First-principles data

NiPt3Se8 (space group R-3m) was studied in HSE06 hybrid DFT, where its calculated layer band gap equals 1.18 eV.
Within HSE06 hybrid DFT, GeSi₂As₃ (space group No. 12) is found to have a calculated layer band gap of 2.30 eV.
MnICl (space group No. 14) was studied in HSE06 hybrid DFT, where its calculated layer band gap equals 3.75 eV.
CrSnSe₄ (space group No. 12) was studied in r2SCAN+rVV10, where its calculated layer band gap equals 0.00 eV.
NaSn₂As₂ (space group No. 166) was studied in r2SCAN+rVV10, where its calculated layer band gap equals 0.00 eV.
Within HSE06 hybrid DFT, ZrSiTe4 (space group Cmc21) is found to have a calculated layer band gap of 1.29 eV.
Within r2SCAN+rVV10, MnAsTe4 (space group P2/m) is found to have a calculated layer band gap of 0.00 eV.
Within HSE06 hybrid DFT, Mg₂Al₂Se₃S₂ (space group No. 164) is found to have a calculated layer band gap of 2.49 eV.
PdGeSe₄ (space group No. 10) was studied in HSE06 hybrid DFT, where its calculated layer band gap equals 1.00 eV.
Within HSE06 hybrid DFT, Sr₂GaO₃Br (space group No. 129) is found to have a calculated layer band gap of 4.16 eV.